crystal, symmetry, functional, result
WNi₂Rh₆, "C2/m, monoclinic", DFT (r2SCAN), mean Bader charge on tungsten atoms 1.10 e; mean Bader charge on nickel atoms 0.08 e; mean Bader charge on rhodium atoms -0.21 e
Sc₂Ag₈Zn, "C2/m, monoclinic", DFT (r2SCAN), mean Bader charge on scandium atoms 1.59 e; mean Bader charge on silver atoms -0.42 e; mean Bader charge on zinc atoms 0.14 e
Na₄ScNp₃N₈, "C2/m, monoclinic", DFT (r2SCAN), mean Bader charge on sodium atoms 0.84 e; mean Bader charge on scandium atoms 1.93 e; mean Bader charge on neptunium atoms 2.26 e; mean Bader charge on nitrogen atoms -1.51 e
BaTlInAs2, C2/m, r2SCAN+rVV10, mean Bader charge on barium atoms 1.35 e; mean Bader charge on thallium atoms 0.13 e; mean Bader charge on indium atoms 0.73 e; mean Bader charge on arsenic atoms -1.11 e
Sr2PdPt3Si4, P-4m2, DFT (r2SCAN), mean Bader charge on strontium atoms 1.40 e; mean Bader charge on palladium atoms -0.66 e; mean Bader charge on platinum atoms -1.62 e; mean Bader charge on silicon atoms 0.68 e
SrYAuTe₂S, "Cmcm, orthorhombic", r2SCAN+rVV10, mean Bader charge on strontium atoms 1.50 e; mean Bader charge on yttrium atoms 1.91 e; mean Bader charge on gold atoms -0.28 e; mean Bader charge on tellurium atoms -1.02 e; mean Bader charge on sulfur atoms -1.10 e
Ti₁₀AlSb₅, "I422, tetragonal", DFT (r2SCAN), mean Bader charge on titanium atoms 0.94 e; mean Bader charge on aluminum atoms -0.52 e; mean Bader charge on antimony atoms -1.78 e
CaGa₂Bi₂, "R3̄m, rhombohedral", r2SCAN+rVV10, mean Bader charge on calcium atoms 1.40 e; mean Bader charge on gallium atoms 0.26 e; mean Bader charge on bismuth atoms -0.95 e
CdSn₂O₂BrCl, "Cm, monoclinic", r2SCAN+rVV10, mean Bader charge on cadmium atoms 1.20 e; mean Bader charge on tin atoms 1.37 e; mean Bader charge on oxygen atoms -1.31 e; mean Bader charge on bromine atoms -0.62 e; mean Bader charge on chlorine atoms -0.69 e
RbLiS, P4/nmm, DFT (r2SCAN), mean Bader charge on rubidium atoms 0.76 e; mean Bader charge on lithium atoms 0.88 e; mean Bader charge on sulfur atoms -1.65 e
Mg6PdGa, I4/mmm, DFT (r2SCAN), mean Bader charge on magnesium atoms 0.80 e; mean Bader charge on palladium atoms -2.81 e; mean Bader charge on gallium atoms -1.97 e
Ni2IrSi, Fmmm, DFT (r2SCAN), mean Bader charge on nickel atoms 0.02 e; mean Bader charge on iridium atoms -1.04 e; mean Bader charge on silicon atoms 1.00 e
Ca₂AuGa₃, "Fmmm, orthorhombic", DFT (r2SCAN), mean Bader charge on calcium atoms 1.39 e; mean Bader charge on gold atoms -1.33 e; mean Bader charge on gallium atoms -0.48 e
BaRh₂In₂, "Fddd, orthorhombic", DFT (r2SCAN), mean Bader charge on barium atoms 1.30 e; mean Bader charge on rhodium atoms -0.86 e; mean Bader charge on indium atoms 0.21 e
Ba2GeSbTe5, Cmc21, r2SCAN+rVV10, mean Bader charge on barium atoms 1.41 e; mean Bader charge on germanium atoms 0.38 e; mean Bader charge on antimony atoms 0.66 e; mean Bader charge on tellurium atoms -0.77 e
Ta₂Cr₄Zn₃C₃, "C2/c, monoclinic", DFT (r2SCAN), mean Bader charge on tantalum atoms 1.46 e; mean Bader charge on chromium atoms 0.89 e; mean Bader charge on zinc atoms -0.45 e; mean Bader charge on carbon atoms -1.72 e
YFe₃Si₂, "P6/mmm, hexagonal", DFT (r2SCAN), mean Bader charge on yttrium atoms 1.68 e; mean Bader charge on iron atoms -0.21 e; mean Bader charge on silicon atoms -0.53 e
LaCoSeO₆, "P312, trigonal", r2SCAN+U, mean Bader charge on lanthanum atoms 2.31 e; mean Bader charge on cobalt atoms 1.54 e; mean Bader charge on selenium atoms 2.90 e; mean Bader charge on oxygen atoms -1.13 e
La₂Cu₂Ga, "Cmmm, orthorhombic", DFT (r2SCAN), mean Bader charge on lanthanum atoms 1.29 e; mean Bader charge on copper atoms -0.74 e; mean Bader charge on gallium atoms -1.09 e
La₃ReO₆Cl₃, "P6₃/m, hexagonal", DFT (r2SCAN), mean Bader charge on lanthanum atoms 2.20 e; mean Bader charge on rhenium atoms 2.75 e; mean Bader charge on oxygen atoms -1.19 e; mean Bader charge on chlorine atoms -0.74 e
Cs2SnI3Cl, Immm, r2SCAN+rVV10, mean Bader charge on cesium atoms 0.85 e; mean Bader charge on tin atoms 1.10 e; mean Bader charge on iodine atoms -0.68 e; mean Bader charge on chlorine atoms -0.75 e
BaIn₂Br₆, "R3, rhombohedral", r2SCAN+rVV10, mean Bader charge on barium atoms 1.61 e; mean Bader charge on indium atoms 1.14 e; mean Bader charge on bromine atoms -0.65 e
Mn2S3, C2/m, DFT (r2SCAN), mean Bader charge on manganese atoms 1.35 e; mean Bader charge on sulfur atoms -0.90 e
SbI5Cl6, P-1, r2SCAN+rVV10, mean Bader charge on antimony atoms 2.33 e; mean Bader charge on iodine atoms 0.14 e; mean Bader charge on chlorine atoms -0.51 e